First-principles data

BaCuSi [P2<sub>1</sub>3, No. 198] by DFT-r2SCAN → unscreened plasma energy of free electrons 2.07 eV, lowest plasmon 0.96 eV, width of clear window above plasmon 0.00 eV, sunlight absorbed by an opaque piece 52 %, daylight through a 10 nm film 24 %, mean interband ε2 from 800 to 2500 nm 19
Rh<sub>2</sub>PtIn<sub>3</sub> [P-3m1, No. 164] by DFT-r2SCAN → unscreened plasma energy of free electrons 5.07 eV, least unscreened plasma energy over polarisations 4.89 eV, lowest plasmon 12.72 eV, plasmonic quality −ε1/ε2 at 633 nm 0.11, sunlight absorbed by an opaque piece 43 %, daylight through a 10 nm film 41 %
BaAu<sub>2</sub>Bi<sub>4</sub> [P4<sub>2</sub>/mnm, No. 136] by r²SCAN+rVV10 → unscreened plasma energy of free electrons 3.38 eV, least unscreened plasma energy over polarisations 3.16 eV, lowest plasmon 11.35 eV, sunlight absorbed by an opaque piece 41 %, daylight through a 10 nm film 17 %, width of hyperbolic range 0.00 eV
Mg5ZnSn4 [P4/mmm] by DFT-r2SCAN → unscreened plasma energy of free electrons 9.56 eV, least unscreened plasma energy over polarisations 8.51 eV, lowest plasmon 13.01 eV, plasmonic quality −ε1/ε2 at 633 nm 2.0, sunlight absorbed by an opaque piece 13 %, daylight through a 10 nm film 28 %
MgAu<sub>5</sub>Ga [P4/mmm, No. 123] by DFT-r2SCAN → unscreened plasma energy of free electrons 7.97 eV, least unscreened plasma energy over polarisations 7.25 eV, plasmonic quality −ε1/ε2 at 633 nm 2.0, sunlight absorbed by an opaque piece 19 %, daylight through a 10 nm film 40 %, width of hyperbolic range 0.00 eV
Th<sub>2</sub>Ru<sub>6</sub>C<sub>5</sub> [P4/mbm, No. 127] by DFT-r2SCAN → unscreened plasma energy of free electrons 2.87 eV, least unscreened plasma energy over polarisations 2.46 eV, lowest plasmon 13.26 eV, sunlight absorbed by an opaque piece 46 %, daylight through a 10 nm film 24 %, width of hyperbolic range 0.00 eV
Y<sub>5</sub>Ga<sub>3</sub> [P4/ncc, No. 130] by DFT-r2SCAN → unscreened plasma energy of free electrons 1.66 eV, least unscreened plasma energy over polarisations 1.47 eV, lowest plasmon 13.34 eV, plasmonic quality −ε1/ε2 at 633 nm 0.58, sunlight absorbed by an opaque piece 45 %, daylight through a 10 nm film 44 %
Sc<sub>3</sub>Si<sub>2</sub> [P4/mbm, No. 127] by DFT-r2SCAN → unscreened plasma energy of free electrons 2.68 eV, least unscreened plasma energy over polarisations 2.27 eV, lowest plasmon 15.63 eV, sunlight absorbed by an opaque piece 50 %, daylight through a 10 nm film 24 %, width of hyperbolic range 0.00 eV
Mg<sub>2</sub>Pt<sub>3</sub>Cu<sub>2</sub> [Cmmm, No. 65] by DFT-r2SCAN → unscreened plasma energy of free electrons 5.70 eV, least unscreened plasma energy over polarisations 5.09 eV, plasmonic quality −ε1/ε2 at 633 nm 0.22, sunlight absorbed by an opaque piece 35 %, daylight through a 10 nm film 25 %, width of hyperbolic range 0.00 eV
Y2ScMgC [P4/mmm] by DFT-r2SCAN → unscreened plasma energy of free electrons 2.16 eV, least unscreened plasma energy over polarisations 1.82 eV, lowest plasmon 12.25 eV, sunlight absorbed by an opaque piece 54 %, daylight through a 10 nm film 30 %, width of hyperbolic range 0.00 eV
Mg2Pt2In [P4/mbm] by DFT-r2SCAN → unscreened plasma energy of free electrons 5.61 eV, least unscreened plasma energy over polarisations 4.47 eV, lowest plasmon 11.99 eV, plasmonic quality −ε1/ε2 at 633 nm 1.1, sunlight absorbed by an opaque piece 27 %, daylight through a 10 nm film 26 %
Zr<sub>3</sub>AuC<sub>2</sub> [P6<sub>3</sub>/mmc, No. 194] by DFT-r2SCAN → unscreened plasma energy of free electrons 3.54 eV, least unscreened plasma energy over polarisations 2.59 eV, lowest plasmon 14.11 eV, sunlight absorbed by an opaque piece 47 %, daylight through a 10 nm film 30 %, width of hyperbolic range 0.00 eV
MnPt<sub>5</sub>Si [P4/mmm, No. 123] by DFT-r2SCAN → unscreened plasma energy of free electrons 5.49 eV, least unscreened plasma energy over polarisations 5.31 eV, plasmonic quality −ε1/ε2 at 633 nm 0.01, sunlight absorbed by an opaque piece 38 %, daylight through a 10 nm film 17 %, mean interband ε2 from 800 to 2500 nm 27
Co<sub>2</sub>Sn<sub>5</sub> [C2/c, No. 15] by DFT-r2SCAN → unscreened plasma energy of free electrons 3.44 eV, least unscreened plasma energy over polarisations 3.13 eV, lowest plasmon 15.05 eV, sunlight absorbed by an opaque piece 40 %, daylight through a 10 nm film 13 %, width of hyperbolic range 0.00 eV
Sc3TaNb2C6 [C2/m] by DFT-r2SCAN → unscreened plasma energy of free electrons 3.52 eV, least unscreened plasma energy over polarisations 3.38 eV, lowest plasmon 21.55 eV, sunlight absorbed by an opaque piece 50 %, daylight through a 10 nm film 30 %, width of hyperbolic range 0.00 eV
SnBiSb [P3m1, No. 156] by r²SCAN+rVV10 → unscreened plasma energy of free electrons 9.75 eV, least unscreened plasma energy over polarisations 9.66 eV, lowest plasmon 5.12 eV, plasmonic quality −ε1/ε2 at 633 nm 4.2, sunlight absorbed by an opaque piece 7 %, daylight through a 10 nm film 20 %